Simulation summary

Q: What does r2SCAN give for CaAgZn in Ima2, #46?
A: The imaginary part of the interband dielectric function at 3 eV is 5.8 and the imaginary part of the interband dielectric function at 5 eV is 3.3.

Task: estimate the r2SCAN result for Sr2Cu3AuAs4 in P-4m2, #115.
Answer: imaginary part of the interband dielectric function at 0.5 eV 55, imaginary part of the interband dielectric function at 0.75 eV 30, imaginary part of the interband dielectric function at 1 eV 16, imaginary part of the interband dielectric function at 1.25 eV 7.7, imaginary part of the interband dielectric function at 1.5 eV 5.7 and imaginary part of the interband dielectric function at 2 eV 7.6

Q: What does r2SCAN give for CaRhGe3 in I4mm, #107?
A: The imaginary part of the interband dielectric function at 3 eV is 16 and the imaginary part of the interband dielectric function at 5 eV is 7.6.

Q: What does r2SCAN give for CaNb2Ga4 in I4/mmm, #139?
A: The imaginary part of the interband dielectric function at 0.5 eV is 46, the imaginary part of the interband dielectric function at 0.75 eV is 40, the imaginary part of the interband dielectric function at 1 eV is 28, the imaginary part of the interband dielectric function at 1.25 eV is 24, the imaginary part of the interband dielectric function at 1.5 eV is 17 and the imaginary part of the interband dielectric function at 2 eV is 16.

Q: What does r2SCAN give for HfZr3Rh2 in P4mm?
A: The imaginary part of the interband dielectric function at 3 eV is 16 and the imaginary part of the interband dielectric function at 5 eV is 10.

Task: estimate the r2SCAN result for Zr5GaBi3 in P63/mcm, #193.
Answer: imaginary part of the interband dielectric function at 0.5 eV 63, imaginary part of the interband dielectric function at 0.75 eV 54, imaginary part of the interband dielectric function at 1 eV 42, imaginary part of the interband dielectric function at 1.25 eV 33, imaginary part of the interband dielectric function at 1.5 eV 29 and imaginary part of the interband dielectric function at 2 eV 19

Q: What does r2SCAN give for La3Rh8Au in R-3m, #166?
A: The imaginary part of the interband dielectric function at 0.5 eV is 78, the imaginary part of the interband dielectric function at 0.75 eV is 50, the imaginary part of the interband dielectric function at 1 eV is 44, the imaginary part of the interband dielectric function at 1.25 eV is 47, the imaginary part of the interband dielectric function at 1.5 eV is 47 and the imaginary part of the interband dielectric function at 2 eV is 28.

Task: estimate the r2SCAN result for MnAuAl in P4/mmm, #123.
Answer: imaginary part of the interband dielectric function at 0.5 eV 66, imaginary part of the interband dielectric function at 0.75 eV 49, imaginary part of the interband dielectric function at 1 eV 33, imaginary part of the interband dielectric function at 1.25 eV 22, imaginary part of the interband dielectric function at 1.5 eV 19 and imaginary part of the interband dielectric function at 2 eV 17

Q: What does r2SCAN give for Zr6ZnIn in P4/mmm?
A: The imaginary part of the interband dielectric function at 3 eV is 14 and the imaginary part of the interband dielectric function at 5 eV is 5.7.

Task: estimate the r2SCAN result for SrRh3Si2 in P6/mmm.
Answer: imaginary part of the interband dielectric function at 3 eV 7.5 and imaginary part of the interband dielectric function at 5 eV 5.8

Q: What does r2SCAN give for Ca4AgZn3 in R-3m?
A: The imaginary part of the interband dielectric function at 3 eV is 7.3 and the imaginary part of the interband dielectric function at 5 eV is 3.8.

Task: estimate the r2SCAN+rVV10 result for Hg3Tl4S2 in C2/m.
Answer: imaginary part of the interband dielectric function at 3 eV 20 and imaginary part of the interband dielectric function at 5 eV 5.3